Computed values

Calculations on Cm2Br3 in C2/m with r²SCAN+rVV10 yield an electron mass (along b) of 2.9 m_e, an electron mass (at 6° from c) of 6.9 m_e and an electron mass (at 6° from the normal to the bc plane) of 13 m_e.
Calculations on CoTaSi in No. 216 with DFT-r2SCAN yield a bulk modulus of 220 GPa.
Calculations on RuFeP8 in No. 2 with DFT-r2SCAN yield a volume of 14.9 Å³/atom.
Calculations on the (0001) surface of AlPt5 in No. 189 with DFT-r2SCAN yield a surface energy of 1.55 J/m2.
With r²SCAN with HSE06 band edges, we obtain for an antimony atom occupying a germanium lattice site (SbGe) in MgAg2GeS4 in No. 82 a zero phonon line (hole capture at charge 0) of 1.35 eV, a relaxation energy (hole capture at charge 0) of 0.38 eV, a mean phonon energy (hole capture at charge 0) of 34 meV, a lower bound on the Huang Rhys factor (hole capture at charge 0) of 11.2, a classical barrier to nonradiative capture (hole capture at charge 0) of 0.61 eV and an emission peak if radiative (hole capture at charge 0) of 0.97 eV.
With DFT-HSE06, we obtain for Al in No. 225 (-1.2% uniaxial strain parallel to [111]) a density of states within about 0.2 eV of the Fermi level of 0.349 states/eV per atom, a mean Fermi velocity of 16.23 10⁵ m/s, an energy relative to the unstrained cell of 0.506 meV/atom and a uniaxial stress, positive in tension of -1.440 GPa.
Calculations on Gd-155 Moessbauer spectrometry of GdK2RbF6 in No. 12 with DFT-r2SCAN yield an isomer shift against a source in SmPd3 (Gd) of 0.55 mm/s, a quadrupole coupling (Gd) of -1.89 mm/s, a field gradient Vzz (Gd) of -4.30 ×10²¹ V/m² and a field gradient's asymmetry (Gd) of 0.66.
With DFT-r2SCAN, we obtain for La6NiRuIn2 in R-3 a shear modulus of 11.2 GPa, a Young's modulus of 31.1 GPa, a Poisson ratio of 0.39, a density of 6.39 g/cm³, a hydrostatic bulk modulus of 46.2 GPa and a universal anisotropy index of 0.49.
With DFT-r2SCAN, we obtain for Ni2Rh4IrPt2 in C2/m a volume of 13.6 Å³/atom.
With DFT-r2SCAN, we obtain for the (21-34) surface of Sc3GaO6 in R-3 (ending in Sc2O3 over Sc2Ga2O6) a filled surface states above valence top of 0.76 eV, an empty surface states below conduction bottom of 0.55 eV and a tensile surface stress averaged over directions of 0.7 N/m.
Calculations on Zn4ScGd in No. 191 with DFT-r2SCAN yield an interband ε2 (3 eV) of 7.4 and an interband ε2 (5 eV) of 9.9.
Calculations on Cr2NiAg2S6 in No. 12 with DFT-r2SCAN yield an electrons per atom (filled shells, Ag 4d) of 9.8, a band centre from the valence band top (filled shells, Ag 4d) of -3.74 eV, an electrons per atom (filled shells, Ni 3d) of 8.4, a band centre from the valence band top (filled shells, Ni 3d) of -3.03 eV, an electrons per atom (filled shells, Cr 3d) of 4.7 and a band centre from the valence band top (filled shells, Cr 3d) of -2.24 eV.
With DFT-HSE06, we obtain for L12 InPt3 a formation energy of -0.52 eV/atom.
Calculations on 33.3La2O3-66.7SiO2 glass (mol%) with DFT-HSE06 (remark: a learned potential made the glass) yield a calculated gap with tail states of 5.654 eV.
Calculations on P63/mmc boron nitride (0001)/P42/mnm magnesium fluoride (110) with r²SCAN+rVV10 yield a work of separation of 0.27 J/m², a shortest distance across of 2.70 Å and an interface dipole of -0.14 eV.
With r²SCAN+SOC, we obtain for Rb2BaMgCl6 in P21/c a valence spin splitting of 0.00 meV, a valence spin splitting coefficient α of 0.00 eV Å, a conduction spin splitting of 0.00 meV and a conduction spin splitting coefficient α of 0.00 eV Å.
Calculations on B on Ga's site next to Ca on Ga's site in wurtzite GaN in P63mc with DFT-HSE06 (remark: shallow levels aren't counted) yield a highest stable charge of 1 e and a lowest stable charge of -1 e.
With r²SCAN+rVV10, we obtain for Ti2K2Se5 in No. 15 a mean Bader charge (K) of 0.81 e, a mean Bader charge (Ti) of 1.71 e and a mean Bader charge (Se) of -1.01 e.
With GFN1-xTB (tight binding), we obtain for Ga3AlSbAs3 in Pm (remark: without LO-TO splitting) a highest zone-center phonon of 308 cm-1.
Calculations on BiLa6Se3S2 in No. 12 with r²SCAN+rVV10 yield a plasma frequency of 3.37 eV, a rms Fermi velocity of 4.87 ×10⁵ m/s, a resistivity times mean free path of 22.4 ×10⁻¹⁶ Ω m², a lowest plasma frequency of 3.03 eV, a highest plasma frequency of 3.66 eV and a resistivity times mean free path along best axis of 19.3 ×10⁻¹⁶ Ω m².
Calculations on hexagonal GaP (+1.6% uniaxial strain parallel to [11-20]) with MS1 yield an energy relative to the unstrained cell of 3.114 meV/atom and a uniaxial stress, positive in tension of 2.721 GPa.
Calculations on a gallium–tungsten defect pair (GaZn–WIn) in ZnGaInO4 in No. 10 (ordered alloy) with DFT-HSE06 (remark: Ga_Zn–W_In(+4) may not be converged; shallow levels aren't counted) yield a highest stable charge of 4 e.
With DFT-r2SCAN, we obtain for BaCu3Ge2 in P6/mmm a volume of 18.6 Å³/atom.
With r²SCAN+rVV10, we obtain for PdSe2 in No. 166 a wavelength (dip in reflectance) of 400 nm and a reflectance (dip in reflectance) of 58 %.
With r²SCAN+rVV10, we obtain for InRhSrBa in No. 160 an electrons per atom (filled shells, In 5p) of 2.4 and a band centre from the Fermi level (filled shells, In 5p) of -2.21 eV.
With DFT-r2SCAN, we obtain for Ti2CaN3 in No. 71 a mean Bader basin volume (Ca) of 12.1 Å³, a mean Bader basin volume (Ti) of 8.2 Å³ and a mean Bader basin volume (N) of 14.2 Å³.
Calculations on InSbO4 in No. 14 with DFT-r2SCAN yield a hole mass (at 10° from the normal to the ab plane) of 1.4 m_e, a hole mass (along b) of 1.5 m_e and a hole mass (at 10° from a) of 3.5 m_e.
With DFT-r2SCAN, we obtain for Al3PtCo2 in No. 123 a sizes of spin moments (with spin-orbit coupling, Co) of 0.93 μB.
With DFT-PBEsol, we obtain for PbY13As7Sb7 in No. 146 a density of states within about 0.4 eV of the Fermi level of 0.247 states/eV per atom.
Calculations on CaY2CuAu2In3 in Amm2 with DFT-r2SCAN yield a states at the Fermi level of 0.45 per eV per atom.
Calculations on TiCe2Li3Se6 in No. 12 with DFT-r2SCAN yield a nearest neighbours (Li–Se) of 2.56 Å, a nearest neighbours (Ti–Se) of 2.64 Å and a nearest neighbours (Ce–Se) of 2.89 Å.
Calculations on a zinc atom occupying an indium lattice site (ZnIn) in InN in No. 216 with r²SCAN with HSE06 band edges yield a transition level above valence band (0/-1) of 0.20 eV and a transition level below conduction band (0/-1) of 0.27 eV.